Computed values

[r²SCAN+rVV10] LiBeB (space group P2₁/m): total magnetic moment = 0.00 μB per formula unit
[LDA] CoRu2Sb (space group Fm-3m) (remark: another spin order may be lower): total magnetic moment = 2.59 μB per formula unit
[r²SCAN+U] TiRu2O6 (space group P42/mnm): total magnetic moment = 0.00 μB per formula unit
[PBE] MgV₄Ge₁₁ (space group P4mm): total magnetic moment = 0.08 μB per formula unit
[r2SCAN] coloradoite (mercury telluride): total magnetic moment = 0.00 μB per formula unit
[HSE06] La24MgTi7O48 (space group Cm) (remark: the magnetic order is undecided): total magnetic moment = 6.00 μB per formula unit
[PBEsol] Cs2RuF2I3Br (space group Fmm2) (remark: another spin order may be lower): total magnetic moment = 2.00 μB per formula unit
[PBEsol] PdNi₅ (space group C2/m) (remark: another spin order may be lower): total magnetic moment = 3.52 μB per formula unit